With PBEsol, we obtain for hcp Sc [P63/mmc] a cell volume of 47.30 Å³ and a number of atoms in the cell of 2.

With r2SCAN, we obtain for Pd<sub>4</sub>MnTe [C2/m, monoclinic] a cell volume (Z = 2) of 193.6 Å³.